Simulation summary

HSE06 predicts that Cl on O's site next to a vacancy of O in alpha-Al2O3 (R-3c) has a total magnetic moment in charge state +3 of 0 μB, a total magnetic moment in charge state +2 of 1 μB, a total magnetic moment in charge state +1 of 0 μB and a total magnetic moment in charge state 0 of 1 μB.
PBEsol predicts that SrCdSi (P63/mmc) has a lowest q = 0 optical phonon frequency ν_opt (minus sign if imaginary) of 49.94 1/cm.
r2SCAN+rVV10 predicts that Bi2Mg2Ba3Sb2 (C2/m) has an atomic volume of 36.0 Å³/atom.
r2SCAN predicts that La2Ni4CuSb3 (P-4m2) has a reflectance at 450 nm of 40 %, a reflectance at 550 nm of 44 %, a reflectance at 633 nm of 46 % and a reflectance at 650 nm of 47 %.
r2SCAN+rVV10 predicts that C8H6Br2Cl2CuN4 (P2_1/c) has a Pugh's ratio B/G of 1.91, a longitudinal sound velocity v_L of 3.28 km s⁻¹, a shear wave velocity of 1.82 km s⁻¹, a Debye sound velocity v_D of 2.02 km s⁻¹, a Debye temp. of 255 K and a theoretical minimum κ_L of 0.69 W/m-K.
r2SCAN gives RhSbTe (P213) a frequency of the highest polar LO mode of 236 1/cm.
HSE06 predicts that C9H27Si3Sn (R32) has a calculated band gap E_g of 4.64 eV.
r2SCAN predicts that AlRhTh (P-62m) has a shear modulus μ of 44.3 GPa, a Young modulus of 119 GPa, a Poisson's ratio of 0.34, a density of 9.76 g/cc, a bulk modulus −V(∂P/∂V) of 122 GPa and a universal elastic anisotropy (A_U) of 0.18.
r2SCAN predicts that Al4Gd4O11 (P1) has a first-neighbor distance r(Al–O) of 1.89 angstrom and a first-neighbor distance r(Gd–O) of 2.29 angstrom.
HISS+SOC predicts that SnZr3CGe3 (P3m1) has an electronic DOS in a window of about ±0.2 eV centered on the Fermi energy of 0.371 states/eV per atom.
r2SCAN gives Zr5Pb3Si (P63/mcm) a real relative permittivity (n² − k²) at 633 nm of 4.7 and an imaginary part of the dielectric function at 633 nm of 22.
PBEsol+D3(BJ) gives an isolated sheet of SrH2S2 a calculated minimum direct band gap of 4.317 eV.
r2SCAN + spin-orbit coupling gives RuBiCaO6 (P-31c) a MAE density of 1.68 MJ/m³ and an E_MAE of 1.3 meV per magnetic atom.
r2SCAN gives V3CrGaSe8 (R3m) a Se c-axis RMS displacement at 298 K of 0.087 angstrom and a u_rms,⊥c(Se, 298 K) of 0.087 angstrom.
r2SCAN predicts that Al2CuLa8 (C2/m) has a V_zz at the Cu nucleus of 1.57 ×10²¹ V/m², an EFG asymmetry (Cu) of 0.76, a modulus of the copper nuclear quadrupole coupling e²Qq/h of 8.33 MHz, a position of the highest-frequency peak in the copper NQR spectrum of 4.55 MHz, a V_zz at the Al nucleus of -1.20 ×10²¹ V/m² and an EFG asymmetry (Al) of 0.61.
HSE06 + spin-orbit coupling gives n-type carriers in stannite CdCu2SiTe4 (I-42m) a Seebeck coefficient at 900 K and a carrier concentration of 1e+18 cm⁻³ of -544 μV/K, a Seebeck coefficient at 900 K and a carrier concentration of 1e+19 cm⁻³ of -350 μV/K, a Seebeck coefficient at 900 K and a carrier concentration of 1e+20 cm⁻³ of -170 μV/K and a Seebeck coefficient at 900 K and a carrier concentration of 1e+21 cm⁻³ of -64 μV/K.
r2SCAN gives AlZn2Ag3 (Cmmm) a spectral extent of optical hyperbolicity of 0.00 eV and an interband ε_2 averaged over 800–2500 nm of 15.
r2SCAN with HSE06 band edges gives C replacing Sb (C_Sb) in half-Heusler RhZrSb (remark: further charges may be stable) a number of unpaired electrons per defect of charge +3 of 0.00, a number of unpaired electrons per defect of charge +1 of 0.00, a number of unpaired electrons per defect of charge 0 of 1 and a number of unpaired electrons per defect of charge -1 of 0.00.
HSE06 gives a Te atom occupying an In site in a-InGaZnO<sub>4</sub> (avg. over sites) (remark: this method missed its lab check; a learned potential made the glass) a vertical charge transition level above the VBM, charge +2 to +1 of 2.15 eV, a vertical transition level (+2 → +1), depth below the conduction band minimum of 0.54 eV, a vertical charge transition level above the VBM, charge 0 to +1 of 1.62 eV and a vertical transition level (0 → +1), depth below the conduction band minimum of 1.07 eV.
HSE06 with spin-orbit coupling where it matters, averaged at 300 K, over all directions gives 2H-NbLiSe2 (carriers: holes) an average effective mass of holes with the HSE06 hybrid functional of 0.61 m_e.
r2SCAN+rVV10 gives GaCd2AgTe4 (I-42m) a Pugh's ratio B/G of 3.00, a longitudinal sound velocity v_L of 3.35 km s⁻¹, a shear wave velocity of 1.61 km s⁻¹, a Debye sound velocity v_D of 1.81 km s⁻¹, a Debye temp. of 169 K and a theoretical minimum κ_L of 0.36 W/m-K.
r2SCAN shifted to the HSE06 gap gives AgNaRbF6 (C2) a refractive index extrapolated to infinite wavelength of 1.62, an ion-clamped dielectric constant of 2.61, a n at 589 nm of 1.71, a Δn(λ → ∞) of 0.060, a refractive-index anisotropy at 589 nm of 0.118 and a direct absorption onset at α = 1 μm⁻¹ of 2.25 eV.
r2SCAN shifted to the HSE06 gap gives Au4SiP8 (I4_1/a) a calculated optical absorption onset relative to E_g of 0.43 eV, a direct absorption onset at α = 10 μm⁻¹ of 1.83 eV, a linear absorption coefficient (direct transitions, 589 nm) of 37 per μm and an ideal solar cell efficiency η (thickness L = 0.5 μm, direct absorption) of 20.9 %.
r2SCAN gives CaGeSeO6 (P312) a highest linear electro-optical (Pockels) coefficient of 0.35 pm/V, a largest EO figure of merit n³r of 2.36 pm/V and a largest n³r divided by the dielectric constant along the field of 0.21 pm/V.
r2SCAN gives Sn2Mg2Sr (P4/nmm) a Drude plasma energy ħΩ_p of 3.36 eV, an rms band velocity at the Fermi level of 8.50 ×10⁵ m/s, a product of resistivity and mean free path of 42.7 ×10⁻¹⁶ Ω m², a plasma frequency along the direction where it is lowest of 0.54 eV, a largest principal plasma frequency of 4.10 eV and a best-axis ρλ of 28.9 ×10⁻¹⁶ Ω m².
r2SCAN predicts that RuSbAs (P2/m) has a calculated band gap E_g of 0.00 eV.
r2SCAN predicts that Cr3GeN (P-42_1m) has a chromium 3d occupation number per atom of 4.9, a Cr 3d-band center vs. E_F (occupied states) of -2.44 eV, a germanium 4s occupation number per atom of 1.4, a Ge 4s-band center vs. E_F (occupied states) of -9.54 eV, a germanium 4p occupation number per atom of 3.1 and a Ge 4p-band center vs. E_F (occupied states) of -3.63 eV.
r2SCAN+U gives a neutral O vacancy in VO2 (P4/ncc) (site 16g at 0.09 0.09 0.38, O-rich) a total moment difference (final − initial) of 2 μB.
r2SCAN and PBEsol+U gives BaFe2S3 (Pm) a frequency of the strongest IR mode of 251 1/cm, an I_IR of the strongest band of 323 km/mol and a sum of infrared (IR) band intensities of 1328 km/mol.
r2SCAN+rVV10 gives amorphous (In2O3)0.389(SnO2)0.514(GeO2)0.097 (remark: a learned potential made the glass) a Cahill minimum lattice thermal conductivity at room temperature of 0.90 W/m-K, a Cahill-Pohl minimum thermal conductivity at high temperature of 1.0 W/m-K, a longitudinal sound velocity of 4.95 km s⁻¹ and a transverse acoustic velocity of 2.51 km s⁻¹.
HSE06 gives Ba2H3Br (P-3m1) a calculated largest energy gap near the Fermi level of 3.140 eV and a calculated ε(lowest unoccupied) − ε(highest occupied) of 3.140 eV.
HISS predicts that W3ZrS7Se (P3m1) has a calculated band gap E_g of 0.00 eV.